hexagonal AlPd2Sc (No. 194)
functional: r2SCAN
unit-cell volume: 135.8 Å³
number of formula units Z: 2
volume per atom: 16.98 Å³

monoclinic Ba2C2Te (No. 12)
functional: PBEsol
volume of the conventional unit cell (10 atoms): 300.8 Å³